When beta-Sn3N4 in P63/m is calculated with GGA-PBE, the cell volume V is 240.2 Å³ and the number of atoms in the cell is 14. We ran r²SCAN on Ce2AgAuSi2 in P3m1 and found that its unit-cell volume (6 atoms) is 134.9 Å³. We ran r²SCAN+rVV10 on Mg$_{2}$Al$_{2}$Se$_{5}$ in No. 5 and found that its cell volume (36 atoms) is 907.2 Å³. When NaLiCu$_{2}$S$_{2}$ in No. 111 is calculated with HSE, the unit cell volume is 196.2 Å³ and the number of formula units Z is 2. We ran GGA-PBEsol on SrScGa in P4/nmm and found that its cell volume (Z = 2) is 166.1 Å³. When Cd$_{2}$Zn$_{2}$TeS$_{3}$ in No. 8 is calculated with HSE, the unit cell volume is 395.5 Å³, the number of formula units Z is 2 and the volume per atom is 24.72 Å³. When YLa3O in Pm-3m is calculated with r²SCAN, the unit-cell volume is 140.0 Å³, the number of formula units Z is 1 and the volume per atom is 28.00 Å³. We ran MACE-MPA-0 (machine-learned potential) on ScRuZn$_{2}$ in No. 225 and found that its volume of the conventional unit cell is 245.7 Å³ and its number of formula units Z is 4. When HfS$_{2}$ in No. 227 is calculated with r²SCAN+D3(BJ), the conventional cell volume (Z = 16) is 1086 Å³. When HfNbGe2O8 in P422 is calculated with GGA-PBEsol, the volume of the unit cell (12 atoms) is 119.5 Å³. When BaBiO$_{2}$Br in No. 141 is calculated with r²SCAN+rVV10, the unit cell volume is 922.0 Å³ and the number of formula units Z is 8. We ran GGA-PBE on Mg5Co9P7 in P-6 (remark: doubtful: the cell isn't fully relaxed) and found that its volume of the unit cell is 267.6 Å³ and its number of formula units Z is 1. When Y$_{3}$Cu$_{2}$Au in No. 164 is calculated with GGA-PBEsol, the unit cell volume (Z = 1) is 125.7 Å³. When CsLaP$_{4}$O$_{12}$ in No. 4 is calculated with r²SCAN, the unit-cell volume (Z = 2) is 594.4 Å³ and the volume per atom is 16.51 Å³. We ran r²SCAN on CsBaPtAu$_{2}$ in No. 63 and found that its volume of the unit cell (Z = 4) is 633.6 Å³ and its volume per atom is 31.68 Å³. When SrCa2Al in P4mm is calculated with optPBE-vdW, the cell volume (Z = 1) is 144.7 Å³.